Task: estimate the DFT (r2SCAN) result for Fe2P-type Mn2P (P-62m).
Answer: plasma energy 2.53 eV, square root of the mean-square Fermi velocity 2.55 ×10⁵ m/s, λ × ρ0 21.7 ×10⁻¹⁶ Ω m², minimum plasma frequency 2.44 eV, ħω_p (max) 2.69 eV and ρλ along the most favorable axis 19.4 ×10⁻¹⁶ Ω m²

Task: estimate the r²SCAN+rVV10 result for Ca₂FeRuB₂ (P-4m2).
Answer: plasma energy 2.57 eV, square root of the mean-square Fermi velocity 3.83 ×10⁵ m/s, λ × ρ0 30.6 ×10⁻¹⁶ Ω m², minimum plasma frequency 0.88 eV, ħω_p (max) 3.09 eV and ρλ along the most favorable axis 21.6 ×10⁻¹⁶ Ω m²